Simulation summary

Sr6SeS5 in C2/m
functional: r²SCAN+rVV10
bulk over shear modulus: 1.51
longitudinal sound speed: 5.11 km/s
transverse sound speed: 3.03 km/s
mean sound speed: 3.36 km/s
Debye temperature: 330 K
minimum lattice thermal conductivity: 0.68 W/(m K)

Ti3TaMn4 in Pmmm
functional: r2SCAN meta-GGA
remark: metallic, and in good metals electrons carry most of the heat
bulk over shear modulus: 1.85
longitudinal sound speed: 5.36 km/s
transverse sound speed: 3.00 km/s
mean sound speed: 3.34 km/s
Debye temperature: 415 K
minimum lattice thermal conductivity: 1.1 W/(m K)